Calculated properties

We ran DFT-r2SCAN on BaCl₂F₂Pb (P4mm, #99) and found that its electronic permittivity by r2SCAN is 3.53.
We ran r2SCAN+U on MnO₇P₂Ra (P1̄, #2) and found that its bulk over shear modulus is 2.04, its longitudinal sound speed is 4.33 km/s, its transverse sound speed is 2.36 km/s, its mean sound speed is 2.63 km/s, its Debye temperature is 326 K and its minimum lattice thermal conductivity is 0.87 W/(m K).
When GeMn₂Mo (I4/mmm, #139) is calculated with DFT-r2SCAN, the mean spins with what they induce (Mn) is 2.85 μB.
When O₄Pd₃Sr (Pm3̄n, #223) is calculated with r2SCAN+rVV10, the density is 7.91 g/cm³, the energy above competing phases is -98 meV/atom, the cohesive energy is 4.68 eV/atom and the states at Fermi level is 0.13 per eV per atom.
We ran DFT-HSE06 on K₃Rb₃SSe₃Te₂ (R3, #146) and found that its volume is 39.8 Å³/atom.
When a sheet of AgNCO (P21/m) (1 layer) is calculated with r2SCAN+D3(BJ), the mean distance to the nearest neighbour is 1.408 Å, the height between the outermost atoms is 6.744 Å, the lattice constant a is 3.378 Å and the lattice constant b is 6.090 Å.
We ran DFT-r2SCAN on HfRu₂Y (P4/mmm, #123) and found that its states at the Fermi level is 0.37 per eV per atom.
We ran DFT-HSE06 on Ba2InSbO6 (Fm-3m) and found that its calculated band gap is 2.62 eV.
We ran r2SCAN+U on AsLi₂Ni₃O₈ (R3̄, #148) (at 300 K) and found that its frequency below which heat is carried (50%) is 85 cm-1 and its frequency below which heat is carried (90%) is 185 cm-1.
When C₁₄H₁₁N₃O₅ (P1̄, #2) is calculated with r2SCAN+rVV10, the distance to the next valence band is 0.03 eV.
We ran r2SCAN+rVV10 on Br₆NpRbSr (P3̄1c, #163) and found that its sizes of spin moments (with spin-orbit coupling, Np) is 3.64 μB and its net spin moment (with spin-orbit coupling) is 3.88 μB per formula unit.
We ran r2SCAN+rVV10 on CrGa₂S₄ (P1̄, #2) (at 600 K) and found that its median speed (heat carriers along the best direction) is 2.1 km/s and its median lifetime (heat carriers along the best direction) is 5.9 ps.
When the (011̄2) face of La₂Zn₁₇ (R3̄m, #166) (terminated by 3 Zn, with 2 Zn beneath) is calculated with DFT-r2SCAN, the work function is 3.95 eV.
We ran DFT-r2SCAN on Cu₃Ga₄Pt (P4/mmm, #123) and found that its volume is 13.9 Å³/atom.
We ran DFT-r2SCAN on Pd₆Sc₅Ti (Immm, #71) and found that its plasma frequency is 4.90 eV, its rms Fermi velocity is 4.69 ×10⁵ m/s, its resistivity times mean free path is 10.4 ×10⁻¹⁶ Ω m², its lowest plasma frequency is 4.38 eV, its highest plasma frequency is 5.23 eV and its resistivity times mean free path along best axis is 9.13 ×10⁻¹⁶ Ω m².
When Ge₄Ni₂TiZr (P4mm, #99) is calculated with DFT-r2SCAN, the lattice constant a is 3.747 Å, the lattice constant c is 8.733 Å, the density is 7.410 g/cm³, the mean distance to the nearest neighbour is 2.537 Å, the shortest distance from Ti to its first shell of neighbours is 2.740 Å and the longest distance from Ti to its first shell of neighbours is 2.844 Å.
We ran DFT-HSE06 on a H interstitial (Hᵢ) in bixbyite lutetium oxide and found that its transition level above valence band (+1/-1) is 3.37 eV and its transition level below conduction band (+1/-1) is 1.99 eV.
We ran HSE06+D3 on ZnPo (F-43m) and found that its calculated least direct gap is 0.62 eV, its density is 7.50 g/cm³ and its energy above competing phases is -255 meV/atom. In the lab, ZnPo (F-43m) shows a density of 7.2 g/cm³ (sphalerite).
When a neutral Ti vacancy in ScTiAl6 (P4/mmm) (64-atom cell) is calculated with v2-sregTM, the density of states within about 0.4 eV of the Fermi level is 0.384 states/eV per atom.
We ran DFT-r2SCAN on Ge₃Sm₂Zn₆ (P6̄2m, #189) and found that its shear modulus is 58.5 GPa, its Young's modulus is 144 GPa, its Poisson ratio is 0.23, its density is 7.56 g/cm³, its hydrostatic bulk modulus is 88.0 GPa and its universal anisotropy index is 0.00.
When yttrium oxytungstate (P4₂/mnm, #136) (at 300 K) is calculated with DFT-r2SCAN, the lattice thermal conductivity is 7.2 W/(m K), the isotopically pure lattice thermal conductivity is 7.3 W/(m K), the lattice thermal conductivity in 100 nm grains is 5.2 W/(m K), the lattice thermal diffusivity is 3.0 mm²/s, the isochoric heat capacity is 2.38 MJ/(m³ K) and the heat capacity weighted anharmonic linewidth percent of frequency is 2.7.
When BiO₆Y₃ (R3̄, #148) is calculated with derived from HSE06, and from the study of self-trapping (r2SCAN, with the carrier's self-interaction removed), with any spin-orbit correction, the calculated band gap, with any spin-orbit shift, less the depth of the self-trapped hole's level is 1.63 eV.
We ran r2SCAN+rVV10 on C₅H₂F₄N₂ (P2₁/c, #14) and found that its energy of formation is -0.68 eV/atom.
We ran DFT-r2SCAN on BaLa₂O₅Pd (P4/mbm, #127) (at 300 K) and found that its frequency below which heat is carried in 100 nm grains (50%) is 99 cm-1 and its frequency below which heat is carried in 100 nm grains (90%) is 325 cm-1.